{"formula": "WTiO4", "sg": "I-4m2, tetragonal", "xc": "PBE", "unit-cell volume [Å³]": 135.0, "number of formula units Z": 2}
{"formula": "Hf7TiO16", "sg": "P1", "xc": "r²SCAN", "unit-cell volume [Å³]": 263.8, "number of atoms in the cell": 24, "volume per atom [Å³]": 10.99}
{"formula": "PdCu7In4", "sg": "P-3m1, trigonal", "xc": "PBEsol", "unit-cell volume (12 atoms) [Å³]": 175.9, "volume per atom [Å³]": 14.66}
{"formula": "ZrSi", "sg": "Cmmm, orthorhombic", "xc": "PET-MAD-S 1.6 (machine-learned potential)", "unit-cell volume (4 atoms) [Å³]": 73.71}